Compound	Space group	Method	Sommerfeld coefficient γ [mJ/(mol K²)]
HfTi3N4	Pm-3m	PBEsol with the coupling to phonons	13.51